* AgInTeSe [I212121]: r2SCAN+rVV10 and r2SCAN wavenumber ν̃ of the most intense IR line 195 1/cm, IR intensity of the most intense mode 104 km/mol, total IR intensity 533 km/mol, highest infrared-active longitudinal optical mode frequency 211 1/cm